Simulation summary

Formula	Space group	Theory	Remark	Result
Zn2(SeO4)(TeO3)	P21	r²SCAN	signs depend on the cell's orientation	d14 coefficient 3.8 pC/N; d16 coefficient -1.3 pC/N; d21 coefficient 1.7 pC/N; d22 coefficient -15.0 pC/N; d23 coefficient 7.4 pC/N; d25 coefficient -7.9 pC/N
GeS2O8	R3	r²SCAN	signs depend on the cell's orientation	d11 coefficient 0.6 pC/N; d14 coefficient -8.0 pC/N; d15 coefficient 4.4 pC/N; d22 coefficient -0.8 pC/N; d31 coefficient 0.0 pC/N; d33 coefficient 1.2 pC/N
SnCd2SiP4	I-4	r²SCAN	signs depend on the cell's orientation	d14 coefficient 3.4 pC/N; d15 coefficient 0.0 pC/N; d31 coefficient -0.6 pC/N; d36 coefficient 0.0 pC/N
Cu2InBS4	I-4	r²SCAN	signs depend on the cell's orientation	d14 coefficient -5.5 pC/N; d15 coefficient -1.2 pC/N; d31 coefficient -1.7 pC/N; d36 coefficient -3.2 pC/N
Sn3Mg2O8	P63mc	r²SCAN	signs depend on the cell's orientation	d15 coefficient -1.2 pC/N; d31 coefficient 1.3 pC/N; d33 coefficient -5.6 pC/N
VTaAg6Se8	P-4m2	r²SCAN+rVV10 and r²SCAN	signs depend on the cell's orientation	d15 coefficient -16.6 pC/N; d31 coefficient -8.4 pC/N
ZnNiFe4O8	R3m	r²SCAN+U and HSE06	signs depend on the cell's orientation	d15 coefficient -0.6 pC/N; d22 coefficient 0.8 pC/N; d31 coefficient -0.4 pC/N; d33 coefficient 1.1 pC/N
CoZn4O5	P3m1	r²SCAN+U and PBEsol+U	signs depend on the cell's orientation	d15 coefficient -12.8 pC/N; d22 coefficient 0.8 pC/N; d31 coefficient -5.6 pC/N; d33 coefficient 11.4 pC/N
MgGeN2	I-42d	r²SCAN	signs depend on the cell's orientation	d14 coefficient 3.3 pC/N; d36 coefficient 8.1 pC/N
VZr9O20	P1	r²SCAN+U and HSE06	signs depend on the cell's orientation	d31 coefficient 3.7 pC/N; d32 coefficient -5.8 pC/N; d33 coefficient 6.1 pC/N; d34 coefficient -0.7 pC/N; d35 coefficient -15.9 pC/N; d36 coefficient -5.0 pC/N
Ag2O3	Fdd2	r²SCAN	signs depend on the cell's orientation	d15 coefficient 8.6 pC/N; d24 coefficient -0.6 pC/N; d31 coefficient 2.2 pC/N; d32 coefficient 1.2 pC/N; d33 coefficient -2.2 pC/N
WSnCu6Se8	F-43m	r²SCAN	signs depend on the cell's orientation	d14 coefficient -1.0 pC/N
YKGeS4	P21	r²SCAN+rVV10 and r²SCAN	signs depend on the cell's orientation	d14 coefficient -1.3 pC/N; d16 coefficient -3.7 pC/N; d21 coefficient 1.6 pC/N; d22 coefficient 3.8 pC/N; d23 coefficient -4.3 pC/N; d25 coefficient 1.0 pC/N
BaMgO2	P3121	r²SCAN	signs depend on the cell's orientation	d11 coefficient 8.0 pC/N; d14 coefficient 5.6 pC/N
Ag3SO4F	P-43m	r²SCAN	signs depend on the cell's orientation	d14 coefficient 56.5 pC/N
Ca4Al3CrSiBO14	P1	r²SCAN+U and HSE06	signs depend on the cell's orientation	d31 coefficient -2.1 pC/N; d32 coefficient 2.8 pC/N; d33 coefficient -2.0 pC/N; d34 coefficient 1.5 pC/N; d35 coefficient -6.2 pC/N; d36 coefficient 8.0 pC/N
GeO2	Ima2	r²SCAN	signs depend on the cell's orientation	d15 coefficient 7.3 pC/N; d24 coefficient 7.1 pC/N; d31 coefficient 3.7 pC/N; d32 coefficient 1.5 pC/N; d33 coefficient -8.1 pC/N
langasite-type ZrGa5La3O14	-	r²SCAN	signs depend on the cell's orientation	d11 coefficient -2.4 pC/N; d14 coefficient 3.2 pC/N
SnNa4S4	P-421c	r²SCAN	signs depend on the cell's orientation	d14 coefficient 22.9 pC/N; d36 coefficient 6.3 pC/N
ordered ZnTe0.2Se0.8	R3m	r²SCAN	signs depend on the cell's orientation	d15 coefficient 0.5 pC/N; d22 coefficient 0.5 pC/N; d31 coefficient 0.3 pC/N; d33 coefficient -0.2 pC/N
TiIn2MgO6	R3	r²SCAN	signs depend on the cell's orientation	d11 coefficient -3.5 pC/N; d14 coefficient 6.7 pC/N; d15 coefficient -11.5 pC/N; d22 coefficient -2.5 pC/N; d31 coefficient -0.1 pC/N; d33 coefficient -7.8 pC/N
Zn3CaO4	Cm	r²SCAN	signs depend on the cell's orientation	d11 coefficient -6.1 pC/N; d12 coefficient 5.0 pC/N; d13 coefficient 1.3 pC/N; d15 coefficient -51.8 pC/N; d24 coefficient 22.1 pC/N; d26 coefficient 15.0 pC/N